Simulation summary

When TiIrRhPt (Pmmm) (+3% uniaxial strain along [100]) is calculated with HSE06, the density of states within about 0.2 eV of the Fermi level is 0.311 states/eV per atom, the mean Fermi velocity is 6.913 10⁵ m/s, the energy relative to the unstrained cell is 14.13 meV/atom and the uniaxial stress, positive in tension is 10.57 GPa.